DFT results

At the r²SCAN with spin–orbit coupling level, NaZnF4 in P21/c, no. 14 shows a spin contribution to the magnetization of 0.15 T.

According to r²SCAN with spin–orbit coupling, KSrVF6 in P-31c, no. 163 has a spin contribution to the magnetization of 0.15 T.

At the r²SCAN with spin–orbit coupling level, Cr2Co3Ir3 in Pm, no. 6 shows a spin contribution to the magnetization of 0.16 T.

At the r²SCAN with spin–orbit coupling level, ZnMn2Te4 in Fd-3m, no. 227 shows a spin contribution to the magnetization of 0.50 T.

According to r²SCAN with spin–orbit coupling, FeCoGe4 in Cmmm, no. 65 has a spin contribution to the magnetization of 0.12 T.

At the r²SCAN with spin–orbit coupling level, MgNiIr4Ga2 in P4/mmm, no. 123 shows a spin contribution to the magnetization of 0.22 T.

According to r²SCAN with spin–orbit coupling, La2CoIr4As3 in P-4m2, no. 115 has a spin contribution to the magnetization of 0.16 T.

At the r²SCAN with spin–orbit coupling level, MgCr2O2(PO4)2 in P-1 shows a spin contribution to the magnetization of 0.29 T.